DFT results

r2SCAN gives cesium hexafluoroaurate (space group No. 148) a conventional cell volume (hexagonal axes) of 427.2 Å³ and a number of formula units Z of 3.